hexagonal WRe2C2 [#194], (20-21) face; r2SCAN; work function φ 5.07 eV
orthorhombic iron(III) oxyfluoride [#62], T = 600 K; r²SCAN+U; lattice thermal conductivity κ_L of an individual 100 nm crystallite along the a axis 2.4 W/(m K); b-axis κ_ph within one 100 nm crystallite 4.8 W/(m K); c-axis κ_ph within one 100 nm crystallite 2.5 W/(m K)
Sr3CuNb2O9 [C2/m]; r2SCAN; energy above hull (E_hull) 15 meV atom⁻¹; atomisation energy per atom 6.05 eV per atom; density 5.62 g/cc
orthorhombic Y2MnN3 [#71]; HSE06; theoretical smallest direct gap 1.31 eV
orthorhombic Sc3PtN [#62]; r2SCAN; dip position in the reflection spectrum 580 nm; reflectance at the dip 31 %
tetragonal trimagnesium diarsenide [#122], V_{As} defect; a hydrogen-like model (on r²SCAN+rVV10's band mass) (remark: a hydrogen-like estimate); E_C − E_D (DD-RSH-CAM) 0.04 eV
tetragonal CaPd7Ge2 [#139]; r2SCAN; density of states at the Fermi level 0.35 per eV per atom
rhombohedral ordered Hf0.5Zr0.5RhSb [#160]; r2SCAN; stiffness matrix element C11 246 GPa; stiffness matrix element C12 105 GPa; stiffness matrix element C13 103 GPa; stiffness matrix element C33 249 GPa; stiffness matrix element C44 67.8 GPa; stiffness matrix element C14 -3.5 GPa
CrSe2 [P63/mmc]; r²SCAN+rVV10; average volume of chromium atoms by Bader partitioning 10.1 Å3; average volume of selenium atoms by Bader partitioning 25.3 Å3
Ag2Cu2TiTe4 [I-42m]; MACE-MPA-0 (machine-learned potential); min. optical phonon freq. at Γ (imag. as negative) 41.51 1/cm
PbMn2I6 [C2/m]; r²SCAN+U+rVV10; electron effective mass at 2° from the c axis 0.44 m₀; electron effective mass along the b axis 0.92 m₀; electron mass in a direction 2° away from the perpendicular to the b–c plane 7.0 m₀
monoclinic monocalcium gallate, T = 300 K; r2SCAN; lattice thermal conductivity along the a axis 2.0 W/(m K); lattice thermal conductivity along [010] 2.1 W/(m K); κ_lat (c axis) 2.3 W/(m K)